orthorhombic NiRu5 (Amm2) / r2SCAN / energy above the convex hull 62 meV/atom / E_coh 5.96 eV per atom / density of states at the Fermi energy 0.85 per eV per atom / Sommerfeld constant without mass enhancement 12.06 mJ/(mol K²) / mass density 11.95 g/cm^3